Calculations on the (111) MgO₄Sc₂ surface (Fd3̄m) (half a layer of Sc termination above Mg, from the bulk band edges) with HSE06 yield a surface ionization energy of 5.23 eV.

Calculations on a (001)-oriented surface of ferropseudobrookite (FeO₅Ti₂) (FeO termination above O, from the bulk band edges) with r²SCAN+U yield a surface ionization energy of 4.10 eV.